Simulation summary

With r²SCAN-L, we obtain for MnNi2Pd (P4/mmm, No. 123) a net magnetization of 1.32 μB/atom.
With r²SCAN, we obtain for Fe5Ta4Zn (P4/mmm, No. 123) a net magnetization of 0.00 μB/atom.
With WC, we obtain for Fe7Pt (P4/mmm, No. 123) a net magnetization of 2.33 μB/atom.
Calculations on Li4O6ScU (C2, No. 5) with r²SCAN+U yield a net magnetization of 0.08 μB/atom.
With r²SCAN+U, we obtain for CaF6FeTl2 (I4/mmm, No. 139) a net magnetization of 0.40 μB/atom.
With r²SCAN, we obtain for Mn5RuTa6 (Immm, No. 71) a net magnetization of 0.00 μB/atom.
With HSE06, we obtain for HgMn5S2Te4 (P3m1, No. 156) (lattice fixed to that of Cd5HgS2Te4) a net magnetization of 2.08 μB/atom.
With r²SCAN, we obtain for CrNaS4Ti (Cm, No. 8) (P = 10 GPa) a net magnetization of 0.43 μB/atom.
With r²SCAN+U, we obtain for CaCuO7V2 (P2/c, No. 13) (remark: the magnetic order is undecided) a net magnetization of 0.00 μB/atom.
Calculations on AlCdCuHgTe5Zn (P1, No. 1) with r²SCAN+rVV10 yield a net magnetization of 0.00 μB/atom.
Calculations on MnPd4Pt (P2/m, No. 10) with r²SCAN yield a net magnetization of 0.00 μB/atom.
Calculations on Ba4Nb2O9 (P-62m, No. 189) with r²SCAN yield a net magnetization of 0.00 μB/atom.